Calculated properties

CsRb4F5 [C2/m] was studied in DFT-r2SCAN, where its volume of the unit cell equals 466.1 Å³ and its number of formula units Z equals 2.

Within optB88-vdW, ZnLuGaSe2STe [P1] is found to have a volume of the unit cell of 191.2 Å³, a number of formula units Z of 1 and a volume per atom of 27.31 Å³.

Within DFT-PBEsol, ordered In0.375Ga0.625P [Pm] is found to have a volume of the unit cell (16 atoms) of 351.2 Å³.

KYMo2O6 [P4/mmm] was studied in MACE-MPA-0 (machine-learned potential), where its volume of the unit cell (Z = 1) equals 132.0 Å³ and its volume per atom equals 13.20 Å³.

Within r2SCAN+rVV10, Rb3Tl3Bi2 [Cmcm] is found to have a volume of the unit cell (32 atoms) of 1267 Å³.

Pd5AuSb [P4/mmm] was studied in DFT-r2SCAN, where its volume of the unit cell (Z = 1) equals 119.6 Å³.

NbRu5C4 [P4/mmm] was studied in PET-OMat-S (machine-learned potential), where its volume of the unit cell (Z = 1) equals 110.0 Å³.

BaSr5Zr6(BO3)12 [C2] was studied in DFT-r2SCAN, where its volume of the unit cell (120 atoms) equals 1494 Å³ and its volume per atom equals 12.45 Å³.

Within DFT-r2SCAN, Th11Os8Ta2B2O20 [P4/mmm] is found to have a volume of the unit cell (Z = 1) of 636.8 Å³.

Within DFT-PBEsol, V6MoMn [Cmmm] is found to have a volume of the unit cell (Z = 2) of 205.1 Å³.

Within AM05, Ag3Te2 [P4mm] is found to have a volume of the unit cell (5 atoms) of 119.2 Å³.

Within DFT-r2SCAN, KBaHfNbO6 [F-43m] is found to have a volume of the unit cell (40 atoms) of 548.4 Å³.